Compound; Symmetry; Theory; ΔEf [eV per atom]
CuC4NH3I; P-1; r²SCAN+rVV10; 0.0
Co4In5Pt; #123; r2SCAN; 0.0